First-principles data

Calculations on Cu2ZnGeTe4 (I-4) with r2SCAN meta-GGA yield an E$_{form}$ of -0.23 eV/atom.

Calculations on Sc$_{2}$O$_{3}$ (110) (bixbyite type) with a Pd (111) overlayer with r2SCAN+rVV10 with HSE06 band edges yield a barrier height Φ$_{Bn}$ of 2.95 eV.

Calculations on BaAuAl$_{2}$ (R3m, No. 160) with r2SCAN meta-GGA yield a mean net atomic charge of Ba from Bader analysis of 1.19 e, a mean net atomic charge of Au from Bader analysis of -2.99 e and a mean net atomic charge of Al from Bader analysis of 0.90 e.

With r2SCAN meta-GGA, we obtain for Rb$_{4}$SnO$_{4}$ (P$\bar{1}$, No. 2) a F$_{vib}$ including zero-point energy at 50 K of 37 meV atom⁻¹, a F$_{vib}$ including zero-point energy at 100 K of 31 meV atom⁻¹, a F$_{vib}$ including zero-point energy at 200 K of 9 meV atom⁻¹, a F$_{vib}$ including zero-point energy at 298 K of -23 meV atom⁻¹, a F$_{vib}$ including zero-point energy at 600 K of -163 meV atom⁻¹ and a F$_{vib}$ including zero-point energy at 1000 K of -407 meV atom⁻¹.